{"formula": "La2Pt9Al16", "sg": "Immm", "xc": "DFT (r2SCAN)", "volume of the conventional unit cell [Å³]": 913.7, "number of atoms in the cell": 54}
{"formula": "BaSc2ZrO6", "sg": "P21/c", "xc": "DFT (PBEsol)", "volume of the conventional unit cell [Å³]": 302.9, "number of atoms in the cell": 20}
{"formula": "alpha-MnSO4", "xc": "BLYP", "volume of the conventional unit cell [Å³]": 313.4, "number of formula units Z": 4, "volume per atom [Å³]": 13.06}
{"formula": "TiMoRu3Co3", "sg": "P-4m2", "xc": "DFT (PBEsol)", "volume of the conventional unit cell (Z = 1) [Å³]": 99.87, "volume per atom [Å³]": 12.48}
{"formula": "Ta4WZrC6", "sg": "P3m1", "xc": "PET-OMAD-S (machine-learned potential)", "volume of the conventional unit cell [Å³]": 132.8, "number of formula units Z": 1}
{"formula": "MgZnIn2F6", "sg": "Fm-3m", "xc": "vdW-DF3-opt1", "volume of the conventional unit cell [Å³]": 545.6, "number of formula units Z": 4}
{"formula": "GaB3P2Sb2", "sg": "Cmm2", "xc": "PET-OMAD-S (machine-learned potential)", "volume of the conventional unit cell [Å³]": 264.2, "number of atoms in the cell": 16}
{"formula": "SrRhPdAl5", "sg": "Imm2", "xc": "DFT (r2SCAN)", "volume of the conventional unit cell (Z = 2) [Å³]": 300.8}
{"formula": "WAlGe", "sg": "P3212", "xc": "DFT (r2SCAN)", "volume of the conventional unit cell (Z = 3) [Å³]": 134.1}
{"formula": "Y2GeTe4", "sg": "C222", "xc": "r2SCAN+rVV10", "volume of the conventional unit cell [Å³]": 1835, "number of atoms in the cell": 56, "volume per atom [Å³]": 32.76}
{"formula": "As3Se3O", "sg": "P63/m", "xc": "SevenNet-0 (machine-learned potential)", "remark": "doubtful: it relaxed to a cell whose proportions differ from the given one's by over 8%", "volume of the conventional unit cell [Å³]": 343.0, "number of atoms in the cell": 14, "volume per atom [Å³]": 24.50}
{"formula": "Ta2Zr3", "sg": "Fmmm", "xc": "hybrid DFT (HSE06)", "volume of the conventional unit cell [Å³]": 418.3, "number of formula units Z": 4}
{"formula": "VWGe4", "sg": "P4/mmm", "xc": "SevenNet-l3i5 (machine-learned potential)", "volume of the conventional unit cell [Å³]": 90.55, "number of atoms in the cell": 6}
{"formula": "InGa5Te3Se3", "sg": "Cm", "xc": "r2SCAN+D3(BJ)", "volume of the conventional unit cell (Z = 2) [Å³]": 686.7}
{"formula": "HP-Bi2O3", "xc": "DFT (LDA)", "volume of the conventional unit cell (20 atoms) [Å³]": 305.5}
{"formula": "α-SrTa2O6", "xc": "DFT (r2SCAN)", "volume of the conventional unit cell (Z = 4) [Å³]": 474.5}
{"formula": "TlLi2Sb", "sg": "Fm-3m", "xc": "PET-OMAD-S (machine-learned potential)", "volume of the conventional unit cell (16 atoms) [Å³]": 335.2}
{"formula": "Sc2NiCu2", "sg": "I4/mmm", "xc": "vdW-DF3-opt2", "volume of the conventional unit cell [Å³]": 149.7, "number of atoms in the cell": 10}
{"formula": "Mg3Cd8BeTe12", "sg": "P1", "xc": "HSEsol", "volume of the conventional unit cell [Å³]": 780.2, "number of atoms in the cell": 24, "volume per atom [Å³]": 32.51}
{"formula": "CsNaLi2Te2", "sg": "P4mm", "xc": "AM05", "volume of the conventional unit cell [Å³]": 194.9, "number of formula units Z": 1}
{"formula": "TaNi2Si2", "sg": "Fmmm", "xc": "HSEsol", "volume of the conventional unit cell [Å³]": 246.9, "number of atoms in the cell": 20, "volume per atom [Å³]": 12.34}
{"formula": "Ag4CdFe2TiO8", "sg": "C2/m", "xc": "DFT (r2SCAN)", "volume of the conventional unit cell (Z = 2) [Å³]": 419.5}
{"formula": "Sc3Cu", "sg": "Pnma", "xc": "DFT (PBEsol)", "volume of the conventional unit cell [Å³]": 322.1, "number of formula units Z": 4}
{"formula": "kesterite-type Ag2ZnGeS4", "xc": "PET-MAD-S 1.6 (machine-learned potential)", "volume of the conventional unit cell [Å³]": 343.7, "number of formula units Z": 2}